Computed values

- KSbZn (P6₃/mmc), T = 300 K: r2SCAN+rVV10 median speed (heat carriers along the worst direction) 1.5 km/s, median lifetime (heat carriers along the worst direction) 15 ps
- Si (P21/m), C substituting for Si (site 6 of 9), 1 in 36: r2SCAN+SOC (remark: doubtful: it includes the strain energy of another functional's geometry) substitution energy 1.63 eV
- B₂O₆SnTi (R3̄): DFT (r2SCAN) elastic constant (C15) -11.9 GPa
- rubidium hexafluoroantimonate (RbSbF₆) (R3̄): DFT (r2SCAN) highest polar longitudinal frequency 680 cm-1
- Ge₅ScV₅ (C2/m): r2SCAN, with independent particles film's extinction coefficient k at 365 nm 2.27, film's refractive index n at 365 nm 2.99
- K₂Mn₃Te₄ (Ibam): r2SCAN+rVV10 vibrational free energy (50 K) 20 meV/atom, vibrational free energy (100 K) 12 meV/atom, vibrational free energy (200 K) -17 meV/atom, vibrational free energy (298 K) -57 meV/atom, vibrational free energy (600 K) -225 meV/atom, vibrational free energy (1000 K) -507 meV/atom
- K₂NdO₁₅P₅ (Cc): DFT (r2SCAN) volume 14.1 Å³ per atom
- Mg₅S₄Se (I4/mmm): DFT (r2SCAN) energy above hull 13 meV/atom, cohesive energy 3.91 eV/atom, density 3.00 g/cm³
- Y2CuAgGa2 (P3m1): DFT (r2SCAN) elastic constant (C11) 175 GPa, elastic constant (C12) 61.8 GPa, elastic constant (C13) 51.5 GPa, elastic constant (C33) 106 GPa, elastic constant (C44) 45.7 GPa, elastic constant (C14) 3.8 GPa
- BeO₃Sr₂ (Cmce): hybrid DFT (HSE06) calculated least direct gap 5.63 eV, calculated band gap with spin-orbit coupling 5.50 eV
- F₂S₃SnSr₂ (Pnma): PBE0 calculated least direct gap 3.99 eV
- AuIrS₂ (P6₃/mmc): DFT (r2SCAN) electron Frohlich coupling 0.048, electron polaron binding 0.62 meV, electron polaron mass 0.41 m_e, hole Frohlich coupling 0.065, hole polaron binding 0.82 meV, hole polaron mass 0.64 m_e